Computed values

r2SCAN+rVV10 predicts that VAg$_{2}$F$_{8}$ (C2/m) has an Ag 4d PDOS at E$_{F}$ (states/eV/Ag atom) of 0.41, a V 3d PDOS at E$_{F}$ (states/eV/V atom) of 0.037 and a F 2p PDOS at E$_{F}$ (states/eV/F atom) of 0.047.

r2SCAN gives Cu$_{3}$Tb$_{3}$Sb$_{4}$ (I$\bar{4}$3d) an ω$_{LO}$,max of 201 cm⁻¹.

HSE06 gives Mg$_{2}$NH (I4$_{1}$/amd) a calculated minimum direct band gap of 3.72 eV and a calculated band gap with SOC of 3.72 eV.

PET-OMat-S (machine-learned potential) gives Fe$_{3}$CrNb$_{2}$ (P6$_{3}$/mmc) an elastic stiffness constant C$_{44}$ of 53.16 GPa, a ν (Hill average) of 0.317, a longitudinal sound velocity v$_{l}$ (polycrystalline) of 5.401 km/s, a transverse elastic wave velocity in the polycrystal of 2.795 km/s and a Θ$_{D}$ (elastic) of 394.9 K.

r2SCAN gives TcTa$_{17}$Li$_{18}$O$_{36}$ (P3m1) (element: Li) a binding energy of the most weakly bound Li atom of 1.37 eV, a voltage to remove the most loosely bound lithium atom of 1.37 V, an effective volume of the most weakly bound Li atom of 0.4 Å³ and a M$_{tot}$(cell with one Li atom removed) − M$_{tot}$(pristine cell) of -1 Bohr magnetons.

MS0 predicts that Mn5InAl4 (P4/mmm) (remark: doubtful: it includes the strain energy of another functional's geometry) has an E$_{form}$ of -0.22 eV atom⁻¹.

r2SCAN gives RhNiLa$_{2}$ (P2$_{1}$/m) a cell volume per atom of 23.2 Å3/atom.

N12-SX gives Rb$_{3}$Cs$_{3}$TeSe$_{5}$ (P31m) (2 + 2 superlattice) an onset of the high-absorption region (α ≥ 10/μm) of 4.159 eV, a power reflection coefficient at 589 nm of 10.60 %, a refractive index at a wavelength of 589 nm of 1.966, a 589 nm extinction coefficient of 0.011, a refractive index at a wavelength of 193 nm of 1.967 and a 193 nm extinction coefficient of 1.287.

r2SCAN+rVV10 and r2SCAN gives Sr$_{4}$SbPO (I4mm) a dominant Raman mode frequency of 103 cm⁻¹, a strongest Raman peak area as % of total spectral area of 52, a scattering efficiency per unit path length and solid angle of the strongest Raman peak of 230 ×10⁻⁹ per cm per sr, a total Raman efficiency S$_{tot}$ of 450 ×10⁻⁹ per cm per sr and an isotropic average of the electronic dielectric tensor of 6.71.

r2SCAN+rVV10 with HSE06 band edges gives antisite Te on the Al sublattice (TeAl) in Al$_{2}$SiTe (I$\bar{4}$2d) a no. of unpaired electrons for defect charge 0 of 1 and a no. of unpaired electrons for defect charge -1 of 0.00.

r2SCAN gives the (1 0 0) surface of MnTiSi$_{2}$ (Pbam) (Ti$_{3}$Si$_{2}$ termination above 2 Si) a workfunction of 3.97 eV.

r2SCAN+rVV10 predicts that AuCdCsS$_{2}$ (Cmme) has a 3p orbital population per S atom (occupied states) of 5.1 and a mean energy of the filled sulfur 3p states measured from the valence band edge of -2.34 eV.

r2SCAN shifted to the HSE06 gap gives PuScO$_{4}$ (R$\bar{3}$m) a direct-transition absorption onset at α = 1 × 10⁴ cm⁻¹ of 3.17 eV, a calculated offset of the absorption onset above the band gap of 0.57 eV, a direct-transition absorption onset at α = 10 × 10⁴ cm⁻¹ of 3.39 eV, a direct-transition absorption coefficient α(589 nm) of 0.00 per μm and an ideal solar cell efficiency η (thickness L = 0.5 μm, direct absorption) of 2.6 %.

r2SCAN gives In$_{2}$IrCa (Cmcm) a K$_{0}$ of 77 GPa.

r2SCAN+rVV10 gives HgZnSeS (R3m) (at 300 K) an a-axis phonon thermal conductivity κ$_{ph}$ of 2.1 W/mK, a κ$_{L}$ along b of 2.1 W/mK and a κ$_{ph}$ ∥ c of 0.94 W/mK.

r2SCAN predicts that ZnCaOS (Cmc2$_{1}$) has a Zn quadrupolar coupling magnitude of 17.1 MHz, a maximum zinc nuclear quadrupole resonance (NQR) frequency of 4.93 MHz, an EFG V$_{zz}$ (O) of 5.35 ×10²¹ V/m², an asymmetry parameter of the electric field gradient at O of 0.80, an O quadrupolar coupling magnitude of 3.31 MHz and a maximum oxygen nuclear quadrupole resonance (NQR) frequency of 0.906 MHz.